Calculated properties

Within DFT-r2SCAN, Sn5Ba3 (Fdd2) is found to have a cell volume V (Z = 8) of 2427 Å³.
NbSe2H (R3m) was studied in rVV10, where its unit cell volume (hexagonal axes) equals 209.1 Å³ and its number of formula units Z equals 3.
BaPbCdO2Br2 (Cm) was studied in HSEsol, where its unit cell volume equals 333.5 Å³, its number of formula units Z equals 2 and its volume per atom equals 23.82 Å³.
Within r2SCAN+U, Fe2MnCoO6 (R3) is found to have a unit cell volume (hexagonal axes) of 296.4 Å³, a number of atoms in the cell of 30 and a volume per atom of 9.880 Å³.
Ag4Zr (I4/m) was studied in DFT-r2SCAN, where its volume of the conventional unit cell (10 atoms) equals 179.6 Å³.
Pt6NiHf (P4/mmm) was studied in DFT-r2SCAN, where its volume of the conventional unit cell equals 122.2 Å³ and its number of formula units Z equals 1.
cubic Rb2Se was studied in r2SCAN+D3(BJ), where its cell volume equals 509.1 Å³, its number of atoms in the cell equals 12 and its volume per atom equals 42.42 Å³.
Within DFT (LDA), In2SeS (R3m) is found to have a cell volume V (hexagonal axes) of 317.0 Å³ and a number of atoms in the cell of 12.
Al2InN3 (P3m1) was studied in DFT-r2SCAN, where its conventional cell volume (Z = 1) equals 72.34 Å³.
PtSr2I (P21/m) was studied in DFT-r2SCAN, where its cell volume equals 263.6 Å³ and its number of atoms in the cell equals 8.
PdNb3O8 (Cm) was studied in DFT-r2SCAN, where its conventional cell volume (Z = 2) equals 365.2 Å³ and its volume per atom equals 15.22 Å³.
Li2PdSe2 (Immm) was studied in DFT-r2SCAN, where its unit cell volume (Z = 2) equals 212.7 Å³.
AlIn3P2Sb2 (Amm2) was studied in DFT-r2SCAN, where its cell volume V equals 459.7 Å³ and its number of atoms in the cell equals 16.
WNbO4 (I-4m2) was studied in DFT (LDA), where its unit cell volume (12 atoms) equals 131.0 Å³.
Within SevenNet-l3i5 (machine-learned potential), Bi2SmO4Cl (P4/mmm) is found to have a unit-cell volume (8 atoms) of 141.7 Å³.
GaIn2P2As (Imm2) was studied in DFT-PBE, where its cell volume V equals 305.4 Å³ and its number of atoms in the cell equals 12.
Within DFT-r2SCAN, W2KRbO6 (Fm-3m) is found to have a volume of the unit cell of 491.6 Å³ and a number of formula units Z of 4.
Within DFT (LDA), Ni7Fe (P-6m2) is found to have a unit cell volume of 81.15 Å³ and a number of formula units Z of 1.
AlGaO3 (R3c) was studied in DFT-PBEsol, where its unit cell volume (hexagonal axes) equals 273.9 Å³ and its number of atoms in the cell equals 30.
MnFePd2 (P4/mmm) was studied in PET-OMat-S (machine-learned potential) (remark: not the ground state), where its unit cell volume (4 atoms) equals 57.60 Å³.
Within DFT-HSE06, AgY2Mg (P4/mmm) is found to have a volume of the unit cell (4 atoms) of 103.2 Å³.
Within optB88-vdW, CsCl-type RhGd is found to have a cell volume (2 atoms) of 41.14 Å³.
Within DFT-PBEsol, Bi2MnSr (I-4m2) is found to have a volume of the conventional unit cell (Z = 4) of 453.6 Å³.
NiCo3Hf2Si4 (P-4m2) was studied in DFT-r2SCAN, where its unit cell volume equals 131.9 Å³ and its number of formula units Z equals 1.